crystal	symmetry	functional	computed smallest direct band-gap energy Eg,dir [eV]	computed band gap in the presence of spin-orbit coupling [eV]
triclinic C28H30N4O14S2	No. 2	HSE06 hybrid DFT	4.27	4.23